| formula | space group | method | result |
|---|---|---|---|
| tetragonal CsNaO | P4/nmm | HSE06+D3 | volume of the unit cell (6 atoms) 116.0 Å³ |
| tetragonal Pb3Zn3S2Se4 | P4mm | PET-MAD-S 1.6 (machine-learned potential) | unit-cell volume (12 atoms) 293.8 Å³; volume per atom 24.49 Å³ |